First-principles data

## ZnMnO₂ [Pna2₁]
r2SCAN+U results
volume: 12.6 Å3/atom